[r2SCAN] tetragonal intermetallic SrAu₂Ga₂ (I4/mmm): nearest neighbours (Ga–Ga) = 2.58 Å, nearest neighbours (Au–Ga) = 2.62 Å, nearest neighbours (Sr–Au) = 3.44 Å